Ba3Sn2 [R-3, no. 148] / r2SCAN+rVV10 / volume of the conventional unit cell (hexagonal axes, Z = 9) 1991 Å³
RuRh2Al3 [P-3m1] / r2SCAN+rVV10 / cell volume V 78.45 Å³ / number of formula units Z 1 / volume per atom 13.07 Å³
InGaSSe [Pmn21, no. 31] / GGA-PBEsol / cell volume (8 atoms) 181.7 Å³
AuVCl6 [P21/c, no. 14] / r2SCAN+U+rVV10 / cell volume 1559 Å³ / number of atoms in the cell 64 / volume per atom 24.36 Å³
MgCu2SiTe3Se [Cm, no. 8] / HSE / volume of the unit cell (16 atoms) 423.9 Å³
LiPd2Sn [Fm-3m, no. 225] / HSE / volume of the unit cell (16 atoms) 248.7 Å³
BaPb2SnTe4 [P4/mmm, no. 123] / GGA-PBEsol / unit cell volume (8 atoms) 281.7 Å³
half-Heusler YNiBi / r2SCAN+rVV10 / volume of the unit cell 264.8 Å³ / number of formula units Z 4
cubic TiS2 [Fd-3m, no. 227] / SevenNet-0 (machine-learned potential) / conventional cell volume 946.0 Å³ / number of atoms in the cell 48
Pb7S5Se2 [R-3m, no. 166] / PET-OMat-S (machine-learned potential) / unit cell volume (hexagonal axes, Z = 3) 1171 Å³
AgPtO3 [Cc] / r²SCAN / cell volume 230.4 Å³ / number of atoms in the cell 20
YHfNbO6 [P-31c, no. 163] / vdW-DF3-opt1 / unit cell volume 234.4 Å³ / number of atoms in the cell 18
CrSeO4 [C2/c] / GGA-PBEsol / volume of the conventional unit cell 370.6 Å³ / number of formula units Z 4 / volume per atom 15.44 Å³
Sb4Se3 [Pnma, no. 62] / DFT-LDA / volume of the conventional unit cell (28 atoms) 791.7 Å³
phi-AgIn2 / r2SCAN+SOC / cell volume (Z = 4) 268.8 Å³
Cs2TiAs2O6 [R-3m, no. 166] / HSE / unit cell volume (hexagonal axes) 588.7 Å³ / number of atoms in the cell 33
KHCl2 [R-3m, no. 166] / GGA-PBEsol / unit cell volume (hexagonal axes, Z = 3) 363.8 Å³
SrMo2SnAs6 [P-1, no. 2] / r²SCAN / unit cell volume (80 atoms) 1717 Å³ / volume per atom 21.46 Å³
zinc-blende AlAs [F-43m] / PBE+D3(BJ) / unit cell volume 185.1 Å³ / number of formula units Z 4 / volume per atom 23.14 Å³
CsBiF4 [P63/mmc] / HSE / unit cell volume 240.5 Å³ / number of atoms in the cell 12 / volume per atom 20.04 Å³
Ga2NSb [Pmc21, no. 26] / HSE / unit cell volume 149.4 Å³ / number of formula units Z 2
CrTe2 [Pa-3, no. 205] / r²SCAN / unit-cell volume (Z = 4) 301.0 Å³
ErCuSi [P63/mmc] / r²SCAN / cell volume 107.6 Å³ / number of atoms in the cell 6
PtCuIn3Sn [Pmm2, no. 25] / GGA-PBEsol / cell volume V (Z = 1) 126.8 Å³